Simulation summary

Calculations on the GaN/a-Zr$_{0.8}$Hf$_{0.2}$O$_2$ interface with r²SCAN (remark: a learned potential made the glass) yield a dielectric film density of 6.106 g/cm3 and an ion-clamped dielectric constant of the insulator of 4.510.
With r2SCAN+rVV10, we obtain for monoclinic Cs$_4$NpBr$_7$ [#12] an energy above hull (E$_{hull}$) of 66 meV/atom, a cohesive energy of 3.52 eV per atom, a calculated density of 4.23 g/cm3 and a formation energy per atom including spin-orbit coupling of -1.963 eV per atom.
Calculations on Mg14FeCrO16 [Pmmm] with r2SCAN+U yield an electron effective mass m* of 3.50 mₑ.
With r²SCAN, we obtain for orthorhombic La$_2$Mg$_4$IrPt [#38] a formation energy of -0.63 eV per atom.
Calculations on monoclinic ScOsO$_4$ [#13] with r²SCAN yield a bulk modulus B of 198 GPa.
Calculations on C20H20CuN10O8 [P-1] with HSE yield a calculated energy band gap of 3.29 eV.
With r²SCAN, we obtain for triclinic Ga$_2$SiO$_5$ [#2] a rigidity modulus of 98 GPa and a Young's modulus of elasticity of 246 GPa.
Calculations on Y2Pd4InSi3 [P-4m2] with r²SCAN yield an average QTAIM charge of Y of 1.80 e, an average QTAIM charge of Pd of -1.08 e, an average QTAIM charge of In of 0.38 e and an average QTAIM charge of Si of 0.11 e.